ordered LaIn0.5Ga0.5O3 (P2_1/c, No. 14), wavelength: 193, thickness: 2000, diameter: 50, bias: 3, gap: HSE06, bands: semilocal by AMSET (on r²SCAN's bands) => electron mobility in the photodiode 57.6 cm2/V·s, photodiode hole mobility μh 3.7 cm2/V·s
BaGa2I6 (R3, No. 146), wavelength: 400, thickness: 2000, diameter: 80, bias: 5, gap: HSE06, bands: semilocal by AMSET (on r²SCAN's bands) => electron mobility in the photodiode 2.2 cm2/V·s, photodiode hole mobility μh 1.0 cm2/V·s
CrVO4-type indium phosphate, wavelength: 193, thickness: 2000, diameter: 80, bias: 5, gap: HSE06, bands: semilocal by AMSET (on r²SCAN's bands) => electron mobility in the photodiode 49.1 cm2/V·s, photodiode hole mobility μh 5.8 cm2/V·s